First-principles data

[r²SCAN+rVV10] amorphous Ge22Te43S35 (remark: a learned potential made the glass): ρ = 4.283 g/cc, elastic modulus (E) = 18.793 GPa, mean number of nearest neighbours = 2.473, average distance between bonded atoms = 2.453 Å, formation energy per atom (E_form) = -0.103 eV atom⁻¹
[r²SCAN] GaAlP2 (gallium aluminum phosphide) [No. 160], v_Al^{0}, Al-rich: defect formation energy = 5.44 eV